| Compound | Symmetry | Functional | Result |
|---|---|---|---|
| TiSiO4 | I-4m2 | r²SCAN | unit cell volume 120.7 Å³; number of atoms in the cell 12 |
| petříčekite (CuSe2) | - | SevenNet-l3i5 (machine-learned potential) | unit cell volume (Z = 2) 119.5 Å³; volume per atom 19.92 Å³ |
| clausthalite (PbSe) | - | GFN1-xTB (tight binding) | unit cell volume (Z = 4) 208.0 Å³ |
| AlCrO4 | Cmmm | r²SCAN+U | volume of the unit cell 109.0 Å³; number of formula units Z 2 |
| CdBe4SSe4 | I-4m2 | GGA-PBEsol | unit cell volume 363.6 Å³; number of formula units Z 2; volume per atom 18.18 Å³ |
| CdGePAs | I212121 | LDA | unit-cell volume (16 atoms) 366.1 Å³ |
| TaNbSb2 | Imm2 | PW91 | unit cell volume 171.1 Å³; number of atoms in the cell 8; volume per atom 21.38 Å³ |
| Sc3MoSn2N2 | P3m1 | MACE-MPA-0 (machine-learned potential) | unit-cell volume 132.0 Å³; number of formula units Z 1; volume per atom 16.50 Å³ |